At the r2SCAN meta-GGA level, LiVO(PO4) in Pnma shows a net magnetic moment of 0.00 μB per formula unit.
According to r²SCAN+SOC, cubic cobalt silicide Co3Si in Pm-3m has a M_tot of 4.48 μB per formula unit.